{"compound": "C24H30N4O6P2", "space_group": "#2", "method": "r2SCAN+rVV10", "nearest neighbours (H–O) [Å]": 1.03, "nearest neighbours (H–N) [Å]": 1.06, "nearest neighbours (C–H) [Å]": 1.08, "nearest neighbours (C–N) [Å]": 1.34, "nearest neighbours (C–C) [Å]": 1.37, "nearest neighbours (P–O) [Å]": 1.51}
{"compound": "As3H2Mg3NaO12", "space_group": "#15", "method": "r2SCAN", "nearest neighbours (H–O) [Å]": 1.07, "nearest neighbours (As–O) [Å]": 1.67, "nearest neighbours (Mg–O) [Å]": 2.04, "nearest neighbours (Na–O) [Å]": 2.32}
{"compound": "infinite-layer barium cuprate", "method": "r2SCAN+U", "nearest neighbours (Cu–O) [Å]": 1.99, "nearest neighbours (Ba–O) [Å]": 2.76}
{"compound": "Pt5Te4", "space_group": "#14", "method": "r2SCAN", "nearest neighbours (Pt–Te) [Å]": 2.58}
{"compound": "SrCo2(PO4)2·2H2O", "space_group": "C2/m", "method": "r2SCAN+U", "nearest neighbours (H–O) [Å]": 0.97, "nearest neighbours (P–O) [Å]": 1.52, "nearest neighbours (Co–O) [Å]": 2.08, "nearest neighbours (Sr–O) [Å]": 2.62}
{"compound": "InMg2Rh", "space_group": "#119", "method": "r2SCAN", "nearest neighbours (Mg–In) [Å]": 2.88, "nearest neighbours (Mg–Rh) [Å]": 2.88}
{"compound": "AuBr3Fr", "space_group": "#139", "method": "r2SCAN+rVV10", "nearest neighbours (Au–Br) [Å]": 2.45, "nearest neighbours (Fr–Br) [Å]": 3.88}
{"compound": "HfOTi2", "space_group": "#65", "method": "r2SCAN", "nearest neighbours (Ti–O) [Å]": 2.08, "nearest neighbours (Hf–O) [Å]": 2.31}
{"compound": "CoH6U", "space_group": "#166", "method": "r2SCAN", "nearest neighbours (Co–H) [Å]": 1.53, "nearest neighbours (U–H) [Å]": 2.42}
{"compound": "CaHfIr2Sc", "space_group": "#119", "method": "r2SCAN", "nearest neighbours (Ir–Ir) [Å]": 2.57, "nearest neighbours (Hf–Ir) [Å]": 2.68, "nearest neighbours (Sc–Ir) [Å]": 2.68, "nearest neighbours (Ca–Ir) [Å]": 3.35}
{"compound": "GaInSe3", "space_group": "#169", "method": "r2SCAN+rVV10", "nearest neighbours (Ga–Se) [Å]": 2.38, "nearest neighbours (In–Se) [Å]": 2.61}
{"compound": "Al5La2Ni3", "space_group": "#72", "method": "r2SCAN", "nearest neighbours (Ni–Al) [Å]": 2.43, "nearest neighbours (La–Ni) [Å]": 3.07}